Calculated properties

Ni₆NbMg (P4/mmm, No. 123) by r2SCAN → net magnetic moment 0.49 μB/formula unit
AgLi₂SiF₈ (Cmmm, No. 65) by r2SCAN → magnetic moment 0.00 μB/formula unit
NiPtFeCo (P4mm, No. 99) by PBEsol (remark: another spin order may be lower) → magnetic moment per formula unit 5.66 μB
Ta5W8Cu (P4/mmm) by r2SCAN → total spin moment 0.00 μB/formula unit
Sc₂La₂BaO₇ (I4/mmm, No. 139) by r2SCAN → magnetic moment 0.00 μB/formula unit
ZrYF₇ (P2₁/m, No. 11) by r2SCAN → net moment 0.00 μB/formula unit
ZnBaBr₄ (Pnna, No. 52) by r2SCAN → net moment per formula unit 0.00 μB
NiLa₂S₄ (I4/mmm, No. 139) by HSE03 (remark: another spin order may be lower) → net moment per formula unit 0.69 μB
OsPTe (P2₁/c, No. 14) by r2SCAN → net moment per formula unit 0.00 μB
CsAsO₃ (R-3, No. 148) by vdW-DF3-opt2 → net magnetic moment 0.00 μB per formula unit
Mo₃PN₄ (R3m, No. 160) by r2SCAN+rVV10 → net moment 0.07 μB/formula unit
NpCdO₄ (C2/m, No. 12) by r2SCAN (remark: the magnetic order is undecided) → total magnetic moment 1.00 μB/formula unit